DFT results

CoPd (Pmma) | DFT-PBEsol | cell volume V: 50.70 Å³ | number of formula units Z: 2
triclinic C20H20F6O4PS12 (P-1) | r2SCAN+D3(BJ) | unit cell volume: 736.9 Å³ | number of atoms in the cell: 63 | volume per atom: 11.70 Å³
orthorhombic ReMo3S8 (Imm2) | GFN1-xTB (tight binding) (remark: doubtful: it relaxed to a cell whose proportions differ from the given one's by over 8%) | cell volume (Z = 2): 425.7 Å³
orthorhombic V5Mo (Cmmm) | DFT-r2SCAN | cell volume V: 163.5 Å³ | number of formula units Z: 2